First-principles data

Sr3PbSn2O9 (space group P-3m1) was studied in MACE-MPA-0 (machine-learned potential), where its volume of the conventional unit cell (15 atoms) equals 218.0 Å³ and its volume per atom equals 14.53 Å³.

Within r²SCAN+rVV10, LaCoGe2Si (space group Fmm2) is found to have a conventional cell volume (Z = 4) of 355.7 Å³ and a volume per atom of 17.79 Å³.

Within GGA-PBEsol, Sr2WO4 (space group I4/mmm) is found to have a unit cell volume of 195.3 Å³, a number of formula units Z of 2 and a volume per atom of 13.95 Å³.

In3Ga5P2As6 (space group R3m) was studied in LDA, where its unit-cell volume (hexagonal axes) equals 1143 Å³, its number of atoms in the cell equals 48 and its volume per atom equals 23.81 Å³.

Within r²SCAN, C6P2O5 (space group C2) is found to have a volume of the conventional unit cell (26 atoms) of 330.2 Å³.

Within LDA, Zr2MgAl (space group Pmmm) is found to have a unit-cell volume (Z = 1) of 77.39 Å³.

ErNiGe3 (space group Cmmm) was studied in r²SCAN, where its cell volume V equals 351.4 Å³ and its number of formula units Z equals 4.

ScPdZn (space group Cmcm) was studied in r²SCAN, where its conventional cell volume equals 204.8 Å³ and its number of atoms in the cell equals 12.

Within r²SCAN, SrSnO3 (strontium stannate) (space group R-3c) is found to have a conventional cell volume (hexagonal axes) of 398.0 Å³ and a number of atoms in the cell of 30.

WSi5C6 (space group P3m1) was studied in r²SCAN, where its unit-cell volume (Z = 1) equals 129.2 Å³ and its volume per atom equals 10.76 Å³.

Ta2MoCr (space group Fm-3m) was studied in GGA-PBEsol, where its unit cell volume (Z = 4) equals 246.6 Å³ and its volume per atom equals 15.41 Å³.

LaPtNiSi2 (space group I4mm) was studied in PET-OMat-S (machine-learned potential), where its unit-cell volume (Z = 2) equals 176.3 Å³.

Within GGA-PBEsol, PtCu2Bi (space group F-43m) is found to have a unit cell volume of 261.1 Å³ and a number of formula units Z of 4.

Within PET-MAD-S 1.6+D3(BJ) (machine-learned potential), La2GeCl2 (space group R-3m) is found to have a cell volume V (hexagonal axes, 15 atoms) of 448.8 Å³.

Within r²SCAN+rVV10, SbAsS3 (space group Pnn2) is found to have a unit cell volume of 498.6 Å³ and a number of formula units Z of 4.

Within rev-vdW-DF2, Ge2SbGaTe5 (space group P3m1) is found to have a cell volume (9 atoms) of 254.9 Å³ and a volume per atom of 28.32 Å³.

CsLiSO4 (cesium lithium sulfate) (space group F-43m) was studied in GGA-PBEsol, where its cell volume V equals 471.2 Å³ and its number of atoms in the cell equals 28.

Within GGA-PBE, W4FeNiP6 (space group C2/m) is found to have a cell volume (24 atoms) of 337.4 Å³.

Rb2PdCl4 (space group P4/mmm) was studied in GGA-PBEsol, where its unit-cell volume equals 220.0 Å³ and its number of formula units Z equals 1.

Within rev-vdW-DF2, EuGa2Se4 (space group Fddd) is found to have a conventional cell volume (224 atoms) of 5824 Å³.

Hf3Fe (space group Cmcm) was studied in r²SCAN, where its unit cell volume (16 atoms) equals 304.7 Å³.

Within r²SCAN, Cs2NaBiCl6 (space group Fm-3m) is found to have a unit cell volume (40 atoms) of 1279 Å³.

MgHfNi2 (space group Fm-3m) was studied in optB88-vdW, where its cell volume V equals 237.2 Å³, its number of atoms in the cell equals 16 and its volume per atom equals 14.82 Å³.

Within MACE-MPA-0 (machine-learned potential), Hf2Nb2CN (space group P3m1) is found to have a volume of the conventional unit cell of 89.95 Å³, a number of atoms in the cell of 6 and a volume per atom of 14.99 Å³.

Cu2SnS3 (space group Cc) was studied in GGA-PBEsol, where its volume of the conventional unit cell (24 atoms) equals 469.4 Å³.

Within GGA-PBE, Ge5Si2C3 (space group R3m) is found to have a volume of the conventional unit cell (hexagonal axes) of 465.5 Å³ and a number of formula units Z of 3.

ordered Sn0.5Si0.5 (space group Pmma) was studied in PET-MAD-S 1.6 (machine-learned potential), where its cell volume (8 atoms) equals 216.3 Å³.

Within GGA-PBEsol, MgZnO2 (space group Cm) is found to have a volume of the conventional unit cell of 284.6 Å³ and a number of formula units Z of 6.

Within r²SCAN, Mg3ZnO4 (space group R-3m) is found to have a volume of the conventional unit cell (hexagonal axes) of 224.6 Å³, a number of atoms in the cell of 24 and a volume per atom of 9.360 Å³.

FeNi14P (space group P4/mmm) was studied in r²SCAN, where its cell volume (16 atoms) equals 168.8 Å³.

elpasolite Rb2NaHoF6 was studied in r²SCAN+rVV10, where its volume of the unit cell (40 atoms) equals 667.2 Å³.

L10 PdZn was studied in PET-OMAD-S (machine-learned potential), where its unit cell volume equals 27.41 Å³, its number of atoms in the cell equals 2 and its volume per atom equals 13.70 Å³.